Calculations on orthorhombic Ni₃RhIr₂ (No. 70) with r2SCAN + spin-orbit coupling yield an orbital moments (spins along a, Ir) of -0.009 μB and an orbital moments (spins along c, Ir) of -0.013 μB.

With r2SCAN, we obtain for triclinic Ba(AsF₆)F (No. 2) a strongest infrared line of 675 cm-1, a strongest infrared line's intensity of 315 km/mol, a total infrared intensity of 1943 km/mol and a highest polar longitudinal frequency of 742 cm-1.

Calculations on trigonal Hf₃IrZn₂ (No. 164) with r2SCAN yield a states at Fermi level with spin-orbit coupling of 0.58 per eV per atom and a cohesive energy with spin-orbit coupling of 5.04 eV/atom.

Calculations on Y2CoAl3 (R-3m) with r2SCAN yield a Curie Weiss temperature of 35 K.

Calculations on Sc4Se3SCl4 (Fmm2) with PET-OMat-S+D3(BJ) (machine-learned potential) yield a volume of 23.9 Å³ per atom.

With r2SCAN+rVV10, we obtain for orthorhombic CdZnSeS (No. 24) a density of 5.09 g/cm³, an energy above competing phases of 34 meV/atom and a cohesive energy of 3.01 eV/atom.

With r2SCAN, we obtain for rhombohedral NaMg₄P₃ (No. 166) an energy above hull of 35 meV/atom, a cohesive energy of 3.03 eV/atom and a density of 2.07 g/cm³.

With LDA, we obtain for orthorhombic CaPb₃O₂Po₂ (No. 74) (remark: doubtful: it includes the strain energy of another functional's geometry) an energy of mixing from Pb2OPo and Ca2OPo in the P4/nmm structure of 74.40 meV/atom.

Calculations on tetragonal Ca₂MgGe₂ (No. 127) with r2SCAN yield an electrons per atom (filled shells, Ge 4s) of 1.7, a band centre from the Fermi level (filled shells, Ge 4s) of -8.13 eV, an electrons per atom (filled shells, Ge 4p) of 3.8 and a band centre from the Fermi level (filled shells, Ge 4p) of -1.97 eV.

Calculations on hexagonal Pd₂Sn₃ (No. 194) with r2SCAN yield a formation energy of -0.40 eV per atom.

With r2SCAN+rVV10, we obtain for monoclinic Ba₆PN₂ (No. 12) an elastic constant (C44) of 10.9 GPa, an elastic constant (C55) of 10.3 GPa, an elastic constant (C66) of 2.5 GPa, an elastic constant (C15) of -5.8 GPa, an elastic constant (C25) of 4.3 GPa and an elastic constant (C35) of 9.7 GPa.

With r2SCAN, we obtain for tetragonal Cs₃TiOF₅ (No. 107) an energy above hull of 0.0 meV/atom, a cohesive energy of 4.65 eV/atom and a density of 4.35 g/cm³.